Computed values

| Crystal | Symmetry | Theory | Unscreened Drude plasma energy [eV] | Minimum unscreened plasma energy over polarizations [eV] | Lowest plasmon energy [eV] | Solar absorptance of an opaque sample [%] | Visible light transmittance of a 10 nm film [%] | Width of the energy range where the principal components of Re ε differ in sign [eV] |
|---|---|---|---|---|---|---|---|---|
| Ga2 Ir1 | Cmcm, orthorhombic | r²SCAN | 4.49 | 2.54 | 18.01 | 51 | 31 | 0.37 |